We ran r2SCAN on CrLaO3 in R-3c, rhombohedral and found that its total magnetization is 0.00 μB per formula unit.

When D022 Pd3V is calculated with PBEsol, the total magnetization is 0.34 μB per formula unit.

When MnZr8Hf2Sb5 in I422, tetragonal is calculated with r2SCAN, the total magnetization is 0.00 μB per formula unit.

We ran r2SCAN on VTa2AlTl2O10 in Pna2_1, orthorhombic and found that its total magnetization is 0.00 μB per formula unit.